Simulation summary

PET-OMat-S (machine-learned potential) gives TaHf2C3 [P-3m1, no. 164] a unit cell volume (Z = 1) of 72.24 Å³.
r2SCAN gives K4AuCl3 [Pm-3m, no. 221] a volume of the unit cell of 261.2 Å³ and a number of atoms in the cell of 8.
LDA predicts that NiPtBi3 [P2_1/m, no. 11] has a unit cell volume (10 atoms) of 225.2 Å³.
r2SCAN gives Fe2C [I4/mcm, no. 140] a conventional cell volume (12 atoms) of 106.9 Å³.
PET-MAD-S 1.6 (machine-learned potential) predicts that InB3N4 [P-43m, no. 215] has a unit cell volume of 64.40 Å³ and a number of formula units Z of 1.
HSE06+D3 predicts that ordered BeSe0.75S0.25 [I4mm, no. 107] has a unit cell volume (16 atoms) of 289.1 Å³.
PBEsol gives YIn2N3 [Immm] a cell volume of 158.0 Å³, a number of formula units Z of 2 and a volume per atom of 13.17 Å³.
HISS+SOC predicts that Zr2Ge [I4/mcm] has a unit-cell volume (12 atoms) of 237.9 Å³.
SevenNet-l3i5 (machine-learned potential) predicts that YGaN2 [P3m1, no. 156] has a volume of the conventional unit cell of 60.64 Å³ and a number of atoms in the cell of 4.
r2SCAN gives Ca2Sc3HfO8 [Pmn2_1, no. 31] a cell volume of 664.7 Å³ and a number of formula units Z of 4.
PET-OMat-S (machine-learned potential) predicts that Co3PdGe4 [Pm, no. 6] has a unit cell volume of 112.8 Å³ and a number of formula units Z of 1.
mBEEF gives Y2ScInO [P4/mmm, no. 123] a cell volume (5 atoms) of 102.9 Å³ and a volume per atom of 20.58 Å³.
PBEsol predicts that Ag3Cu2CoSn2 [R3m, no. 160] has a cell volume (hexagonal axes, Z = 3) of 382.8 Å³ and a volume per atom of 15.95 Å³.
PET-OMAD-S (machine-learned potential) gives C15 Pt2La a cell volume of 470.3 Å³, a number of formula units Z of 8 and a volume per atom of 19.60 Å³.
SevenNet-l3i5 (machine-learned potential) predicts that Ni2Au2In3Sn3 [P3m1] has a cell volume V of 217.0 Å³, a number of formula units Z of 1 and a volume per atom of 21.70 Å³.
HSE06 gives Ag7Zn3 [C2/m] a cell volume V of 336.5 Å³ and a number of atoms in the cell of 20.
r2SCAN+rVV10 gives Nb4O5Cl8 [C2] a cell volume of 714.0 Å³ and a number of formula units Z of 2.
HSE06 predicts that K2SBr3Cl3 [Fmm2, no. 42] has a volume of the conventional unit cell (36 atoms) of 1054 Å³.
PBE+D3(BJ) predicts that ordered Mg0.25Zn0.75S [Amm2, no. 38] has a cell volume V (16 atoms) of 321.9 Å³.
PBEsol predicts that SrCaTi2O6 [I-42m, no. 121] has a volume of the conventional unit cell of 229.4 Å³ and a number of formula units Z of 2.
r2SCAN predicts that BaLiSn [P6_3/mmc, no. 194] (remark: doubtful: it relaxed to a cell whose proportions differ from the given one's by over 8%) has a cell volume (Z = 2) of 201.1 Å³.
LDA predicts that CaZn2P2 [P-3m1, no. 164] has a unit cell volume of 89.30 Å³ and a number of formula units Z of 1.
HSE06 gives Rb5AgO2Te [P4/mmm, no. 123] a unit cell volume of 310.1 Å³ and a number of formula units Z of 1.
r2SCAN+rVV10 predicts that Br [Immm, no. 71] has a unit cell volume of 58.30 Å³ and a number of atoms in the cell of 2.
AM05 gives LuAsTe [P4/nmm] a unit cell volume (Z = 2) of 137.9 Å³.
PBEsol gives LaOs2 [P6_3/mmc, no. 194] a unit cell volume of 223.9 Å³ and a number of atoms in the cell of 12.
PBEsol gives HfV4Mo [Cmmm, no. 65] a cell volume V of 176.2 Å³, a number of formula units Z of 2 and a volume per atom of 14.69 Å³.
PET-MAD-S 1.6 (machine-learned potential) predicts that NaIO2F2 [Cmcm, no. 63] has a unit cell volume (Z = 4) of 371.7 Å³.
r2SCAN+U+rVV10 gives NaCaCrCl6 [P-31c, no. 163] a unit cell volume (18 atoms) of 436.3 Å³.
r2SCAN+U gives CoSnTeO6 [P-31c] a cell volume of 210.1 Å³, a number of atoms in the cell of 18 and a volume per atom of 11.67 Å³.
r2SCAN predicts that CrTi2VO8 [Cmmm, no. 65] has a cell volume V (Z = 2) of 242.4 Å³.
r2SCAN+rVV10 gives Ba2SeI2 [R-3m] a volume of the unit cell (hexagonal axes, Z = 3) of 664.1 Å³.